Task: estimate the r²SCAN result for rhombohedral NbTaGe2 [R-3m].
Answer: conventional cell volume (hexagonal axes) 216.8 Å³, number of formula units Z 3 and volume per atom 18.07 Å³